Simulation summary

r2SCAN+rVV10 run on RbCeHgSe3 (rubidium cerium mercury selenide) (space group Cmcm) finished: absolute value of the spin moment μS at the Ce site (SOC included) = 1.01 μ_B